Simulation summary

| crystal | space group | experimental value | method | result |
|---|---|---|---|---|
| K2ZnO2 | Ibam, No. 72 | - | r2SCAN | CV,m at 50 K 31.0 J/(mol K); CV,m at 100 K 65.5 J/(mol K); CV,m at 200 K 98.5 J/(mol K); CV,m at 298 K 111.0 J/(mol K); CV,m at 600 K 121.0 J/(mol K); CV,m at 1000 K 123.5 J/(mol K) |
| Y10NiSi5 | Fmm2, No. 42 | - | r2SCAN | ΔE_hull 45 meV per atom; cohesive energy of the solid 4.98 eV atom⁻¹; N(EF) 0.65 per eV per atom; Sommerfeld parameter γ from the bare DOS at EF 24.6 mJ/(mol K²); crystal density 4.69 g cm⁻³ |
| neodymium oxytungstate (Nd2WO6) | P212121, No. 19 | Nd2WO6 (C2/c): standard entropy = 221 J/(mol K) | r2SCAN | phonon entropy at 50 K 17.1 J/(mol K); phonon entropy at 100 K 55.8 J/(mol K); phonon entropy at 200 K 132.3 J/(mol K); phonon entropy at 298 K 195.3 J/(mol K); phonon entropy at 600 K 331.2 J/(mol K); phonon entropy at 1000 K 440.1 J/(mol K) |
| TaPd2Al | P4/mmm, No. 123 | - | PBEsol+DMFT | coefficient of the T-linear term in the electronic heat capacity 4.924 mJ/(mol K²) |
| Cs2Li2SiO4 | P-1, No. 2 | - | r2SCAN | CV,m at 50 K 46.8 J/(mol K); CV,m at 100 K 84.6 J/(mol K); CV,m at 200 K 136.8 J/(mol K); CV,m at 298 K 168.3 J/(mol K); CV,m at 600 K 205.2 J/(mol K); CV,m at 1000 K 216.9 J/(mol K) |
| HfMo2S6 | P-31m, No. 162 | - | PBEsol+DMFT | coefficient of the T-linear term in the electronic heat capacity 10.773 mJ/(mol K²) |
| La2RhGa4Ge2 | I4/mmm, No. 139 | - | PBEsol+DMFT | coefficient of the T-linear term in the electronic heat capacity 7.308 mJ/(mol K²) |
| TaWCo3Cu | R3m, No. 160 | - | PBEsol+DMFT | coefficient of the T-linear term in the electronic heat capacity 32.352 mJ/(mol K²) |